Computed values

Calculations on sphalerite-type cadmium selenide with DFT (PBEsol) yield a conventional cell volume of 225.8 Å³ and a number of atoms in the cell of 8. Calculations on cubic Laves phase lanthanum dialuminide with DFT (PBEsol) yield a volume of the unit cell (24 atoms) of 523.8 Å³. With PET-OMat-S (machine-learned potential), we obtain for SnPb3STe2Se in Pm a conventional cell volume (Z = 1) of 255.9 Å³. With DFT (r2SCAN), we obtain for Ni5CuAl4 in P4/mmm a conventional cell volume (10 atoms) of 115.4 Å³. Calculations on MgHgSn2P4 in I-4 with DFT (r2SCAN) yield a unit cell volume of 403.3 Å³, a number of atoms in the cell of 16 and a volume per atom of 25.21 Å³. With DFT (PBEsol), we obtain for Nb8Ge in Fmmm a unit cell volume of 619.7 Å³ and a number of atoms in the cell of 36. Calculations on HfTaTi2N4 in I4/mmm with DFT (r2SCAN) yield a unit cell volume (16 atoms) of 165.9 Å³ and a volume per atom of 10.37 Å³. With r2SCAN+rVV10, we obtain for PbMg2F6 in P-31m a unit cell volume (9 atoms) of 123.7 Å³.